B2 Ru1 Y1 (space group Pnma) | the RPA on the bulk modulus (on r2SCAN's orbitals) | B0 (RPA): 197 GPa
Ba1 O2 Zn1 (space group P3₁21) | the RPA on the bulk modulus (on r2SCAN's orbitals) | B0 (RPA): 96 GPa
Nb3GaSi (space group Cmmm) | the RPA on the bulk modulus (on r2SCAN's orbitals) | B0 (RPA): 189 GPa